Calculated properties

MoTiB2 [Amm2, orthorhombic]; DFT-r2SCAN; line resistivity at 8 nm linewidth and 300 K (square cross-section, r2SCAN with any spin-orbit coupling correction) 29.6 μΩ-cm; r2SCAN Drude scattering time τ of electrons at 300 K, including any SOC correction 34.5 fs; electrical resistivity due to phonon scattering at 77 K in the Ziman approximation, using r2SCAN with any correction for spin-orbit interaction 0.75 μΩ-cm; plasma frequency (r2SCAN, with any SOC correction) 3.25 eV; phonon-limited TCR at 300 K (r2SCAN, including any SOC correction) 0.472 % per K; r2SCAN electrical resistivity anisotropy ratio (max/min, including any SOC correction) 1.54
AlB2-type NbB2 [P6/mmm], spin-orbit: if heavy; DFT-r2SCAN; line resistivity at 8 nm linewidth and 300 K (square cross-section, r2SCAN with any spin-orbit coupling correction) 17.4 μΩ-cm
Zr4SiC2 [Cmcm]; DFT-r2SCAN; line resistivity at 8 nm linewidth and 300 K (square cross-section, r2SCAN with any spin-orbit coupling correction) 47.8 μΩ-cm; r2SCAN Drude scattering time τ of electrons at 300 K, including any SOC correction 10.2 fs; resistivity due to phonon scattering at 77 K, calculated with Ziman's formula 4.79 μΩ-cm; plasma frequency (r2SCAN, with any SOC correction) 3.17 eV; phonon-limited TCR at 300 K (r2SCAN, including any SOC correction) 0.419 % per K; r2SCAN electrical resistivity anisotropy ratio (max/min, including any SOC correction) 1.89
Al2Ti4CO [P-3m1, trigonal]; DFT-r2SCAN; line resistivity at 8 nm linewidth and 300 K (square cross-section, r2SCAN with any spin-orbit coupling correction) 42.0 μΩ-cm; r2SCAN Drude scattering time τ of electrons at 300 K, including any SOC correction 16.7 fs; electrical resistivity due to phonon scattering at 77 K in the Ziman approximation, using r2SCAN with any correction for spin-orbit interaction 2.95 μΩ-cm; plasma frequency (r2SCAN, with any SOC correction) 2.81 eV; phonon-limited TCR at 300 K (r2SCAN, including any SOC correction) 0.424 % per K; r2SCAN electrical resistivity anisotropy ratio (max/min, including any SOC correction) 5.17